DFT results

| Formula | Symmetry | Case | Functional | Absorption coefficient α at λ = 193 nm from the HSE06 band structure [per μm] | HSE06 high-frequency dielectric constant in the independent-particle approximation |
|---|---|---|---|---|---|
| Bi₂O₂S | Pnnm, #58 | wavelength: 193 | HSE06 with independent particles | 132.27 | 8.15 |